* Al7BN8 [Cm], V on Al's site, site 4b at 0.34 0.24 0.17: r2SCAN with HSE06 band edges (0/-1) level relative to the valence band maximum 4.23 eV, (0/-1) level's depth below the conduction band minimum 0.86 eV, (-1/-2) level relative to the valence band maximum 4.84 eV, (-1/-2) level's depth below the conduction band minimum 0.24 eV
* rubidium lithium molybdenum oxide RbLiMoO4 [Cc, No. 9], nickel-for-lithium substitution (NiLi): r2SCAN with HSE06 band edges (+2/+1) level relative to the valence band maximum 0.92 eV, (+2/+1) level's depth below the conduction band minimum 5.22 eV, (+1/0) level relative to the valence band maximum 3.70 eV, (+1/0) level's depth below the conduction band minimum 2.44 eV, (0/-1) level relative to the valence band maximum 5.27 eV, (0/-1) level's depth below the conduction band minimum 0.87 eV
* alpha-V2O5, nitrogen-for-oxygen substitution (N_O), Wyckoff position 4e at (0.25, 0.1, 0.49): r2SCAN+rVV10 with HSE06 band edges (+3/+2) level relative to the valence band maximum 2.12 eV, (+3/+2) level's depth below the conduction band minimum 1.14 eV
* wurtzite AlAs, oxygen-for-arsenic substitution (OAs): r2SCAN with HSE06 band edges (+1/0) level relative to the valence band maximum 1.31 eV, (+1/0) level's depth below the conduction band minimum 1.09 eV, (0/-1) level relative to the valence band maximum 1.41 eV, (0/-1) level's depth below the conduction band minimum 0.98 eV
* In2Li2SiSe6 [Cc, No. 9], missing selenium atom (VSe), Wyckoff position 4a (0.2, 0.26, 0.06): r2SCAN+rVV10 with HSE06 band edges (remark: further charges may be stable) (+2/0) level relative to the valence band maximum 0.80 eV, (+2/0) level's depth below the conduction band minimum 1.65 eV
* sphalerite-type CdTe, chlorine-gallium pair (ClTe–GaCd): HSE06 (+2/0) level relative to the valence band maximum 0.99 eV, (+2/0) level's depth below the conduction band minimum 0.53 eV
* potassium uranium oxide K2UO4 [I4/mmm, No. 139], fluorine-for-oxygen substitution (FO), Wyckoff position 4e at (0, 0, 0.15): r2SCAN with HSE06 band edges (+1/0) level relative to the valence band maximum 2.36 eV, (+1/0) level's depth below the conduction band minimum 1.56 eV
* SiC [P63mc, No. 186], phosphorus-for-silicon substitution (PSi), Wyck. 2b, frac. coords. 1/3 2/3 0.44: r2SCAN with HSE06 band edges (remark: further charges may be stable) (+1/0) level relative to the valence band maximum 2.80 eV, (+1/0) level's depth below the conduction band minimum 0.07 eV [measured: SiC (4H, P63mc): defect level below the conduction band 0.093 eV (for P, 300 K, donor, cubic site); SiC (6H, P63mc): defect level below the conduction band 70 meV (for P, donor, one of two levels)]
* sillenite Bi12SiO20, nickel-for-bismuth substitution (NiBi): HSE06 (0/-1) level relative to the valence band maximum 0.65 eV, (0/-1) level's depth below the conduction band minimum 2.96 eV, (-1/-2) level relative to the valence band maximum 3.21 eV, (-1/-2) level's depth below the conduction band minimum 0.40 eV
* CuYCaTeSe2 [Cmcm, No. 63], lithium-for-calcium substitution (LiCa): HSE06 (0/-1) level relative to the valence band maximum 0.03 eV, (0/-1) level's depth below the conduction band minimum 1.44 eV
* vanadium ruthenium arsenide VRuAs [F-43m, No. 216], hydrogen at an interstitial site (H_i): r2SCAN with HSE06 band edges (remark: further charges may be stable) (+1/-1) level relative to the valence band maximum 1.14 eV, (+1/-1) level's depth below the conduction band minimum 0.03 eV
* alpha-quartz SiO2 [P3221, No. 154], magnesium-hydrogen pair (Mg_Si–H_i): PBE0 (remark: the host may rearrange around Mg_Si–H_i(+1)) (+1/0) level relative to the valence band maximum 1.97 eV